Within isotropic Eliashberg theory in r²SCAN, the Li-Cd-In compound Li₃Cd₂In₃ in Immm, no. 71 is found to have a T_c (isotropic Migdal–Eliashberg) of 0.7 K.

the Cu-Zr-Ga compound Cu₂ZrGa in P6₃/mmc, no. 194 was studied in isotropic Eliashberg theory in r²SCAN, where its T_c (isotropic Migdal–Eliashberg) equals 0.5 K.